Simulation summary

zircon-type scandium vanadate, silicon atom occupying a vanadium lattice site by r²SCAN with HSE06 band edges (remark: further charges may be stable) -> unpaired electron count at charge 0 1, unpaired electron count at charge -1 0.00